First-principles data

With PBEsol, we obtain for ordered MgSn0.5Si0.5As2 (I-4, #82) (remark: doubtful) a static relative permittivity of 13.5.
Calculations on CaPd2Al (Pmmn, #59) with PET-OMat-S (machine-learned potential) yield an incompressibility of 50 GPa.
With r2SCAN+rVV10, we obtain for C3H10N2O5 (Pna21, #33) a number of electrons in occupied 2p states per N atom of 4.2 and a centroid of the occupied N 2p PDOS (E_VBM = 0) of -7.21 eV.
With PBE0-1/3, we obtain for In2Te5 (I4/m, #87) a calculated direct gap Eg,dir of 2.834 eV.
Calculations on Ru5Ga4Ge (P4/mmm) with r2SCAN yield an imaginary part of the dielectric constant due to interband transitions at 3 eV of 12 and an imaginary part of the dielectric constant due to interband transitions at 5 eV of 6.1.
With r2SCAN+rVV10, we obtain for Fm-3m NbN(100) on Pnma Cs2S(001) (remark: this method failed a lab check: work of separation) an ideal work of separation (W_sep) of 0.513 J m-2.
With PET-OMat-S (machine-learned potential), we obtain for Ru6Ag6CuNi3 (Fmm2) an atomic volume of 14.5 Å³/atom.
Calculations on GdIr2Si2 (I4/mmm) (+1% biaxial strain in the (001) plane) with r2SCAN yield an electronic density of states near the Fermi level (within about 0.4 eV) of 0.302 states/eV per atom, a maximum zone-centre vibrational frequency of the computational cell of 475.2 cm^-1, a highest spin moment of any atom of 7.156 Bohr magnetons, a strain energy of 4.143 meV/atom and a half-trace of the in-plane stress tensor (compression negative) of 3.932 GPa.
With r2SCAN, we obtain for a (011)-oriented Gd2Zn(SO4)2(TeO3)2 surface (P-1, #2) (terminated by O over half a layer of S2O2, O, O and Gd) a surface energy of 0.60 J m-2.
With RPBE, we obtain for Fe2SiO4 (Pnma, #62) (remark: in its own antiferromagnetic order) a magnetic moment of 0.00 Bohr magnetons per atom.
Calculations on a (021)-oriented Sc3BO6 surface (Cmc21, #36) with r2SCAN+rVV10 yield a surface energy of 1.29 J m-2.
With mBEEF, we obtain for ScZr5Rh6 (Cmmm, #65) (remark: doubtful: it includes the strain energy of another functional's geometry) a formation enthalpy of -0.90 eV atom⁻¹.
Calculations on KSmHP3O10 (P-1, #2) with r2SCAN yield a mean net atomic charge of K from Bader analysis of 0.91 e, a mean net atomic charge of Sm from Bader analysis of 2.36 e, a mean net atomic charge of H from Bader analysis of 0.67 e, a mean net atomic charge of P from Bader analysis of 3.87 e and a mean net atomic charge of O from Bader analysis of -1.56 e.
With r2SCAN, we obtain for Mg3In4Sn (C2/m) a N(EF) of 0.44 per eV per atom.
Calculations on Rb2LiDyBr6 (Fm-3m, #225) with r2SCAN+rVV10 yield a mean net atomic charge of Rb from Bader analysis of 0.88 e, a mean net atomic charge of Li from Bader analysis of 0.91 e, a mean net atomic charge of Dy from Bader analysis of 2.01 e and a mean net atomic charge of Br from Bader analysis of -0.78 e.
With r2SCAN, we obtain for CaIn4BiSb (Cm, #8) (remark: doubtful: it relaxed to a cell whose proportions differ from the given one's by over 8%) an atomic volume of 28.0 Å³/atom.